{"compound": "Pt2La3", "space_group": "R-3, rhombohedral", "method": "DFT-r2SCAN", "absorption of a small sphere in water (400 to 700 nm) [μm²/μm³]": 25, "absorption of a small sphere in water (700 to 1350 nm) [μm²/μm³]": 4.6}
{"compound": "CaAs2O6", "space_group": "P-31m, trigonal", "system": "neutral oxygen vacancy (VO), in the oxygen-rich limit", "method": "DFT-r2SCAN", "formation energy [eV]": 4.18}
{"compound": "Ga2AuPdSr", "space_group": "P4/nmm, tetragonal", "method": "DFT-r2SCAN", "quadrupole coupling size (Pd) [MHz]": 22.5, "highest NQR line (Pd) [MHz]": 6.74}
{"compound": "VSrO3", "space_group": "P21/m, monoclinic", "system": "temp. 300 K", "method": "r2SCAN+U", "median speed (heat carriers along the best direction) [km/s]": 2.7, "median lifetime (heat carriers along the best direction) [ps]": 6.0}
{"compound": "BiSn3Pt4Ba2", "space_group": "P-4m2, tetragonal", "method": "DFT-r2SCAN", "states at the Fermi level per eV per atom of its element (Ba 5d)": 0.53, "states at the Fermi level per eV per atom of its element (Pt 5d)": 0.31, "states at the Fermi level per eV per atom of its element (Sn 5s)": 0.064, "states at the Fermi level per eV per atom of its element (Sn 5p)": 0.65, "states at the Fermi level per eV per atom of its element (Bi 6s)": 0.039, "states at the Fermi level per eV per atom of its element (Bi 6p)": 0.35}
{"compound": "C14H9BrO3S", "space_group": "P21, monoclinic", "method": "DFT-HSE06", "computed least direct gap [eV]": 2.75, "computed band gap with spin-orbit coupling [eV]": 2.75}
{"compound": "AlY2N3", "space_group": "P-3m1, trigonal", "system": "in the Sc2AlN3 lattice", "method": "DFT-r2SCAN", "computed smallest direct gap [eV]": 1.229}
{"compound": "Y2CuZn2", "space_group": "Immm", "method": "DFT-r2SCAN", "states at the Fermi level per eV per atom of its element (Y 4d)": 1.31, "states at the Fermi level per eV per atom of its element (Cu 3d)": 0.11, "states at the Fermi level per eV per atom of its element (Zn 3d)": 0.012}
{"compound": "MoTi8Si2", "space_group": "C2/m, monoclinic", "method": "DFT-r2SCAN", "states at the Fermi level [per eV per atom]": 0.82}
{"compound": "Al2Ag5", "space_group": "Immm, orthorhombic", "method": "DFT-r2SCAN", "volume [Å³/atom]": 16.7}
{"compound": "Zn2Cd3TeSe4", "space_group": "Imm2, orthorhombic", "method": "DFT-HSE06", "computed band gap [eV]": 1.27}
{"compound": "C12H30N4O4", "space_group": "P-1", "method": "r2SCAN+rVV10", "computed band gap [eV]": 5.97}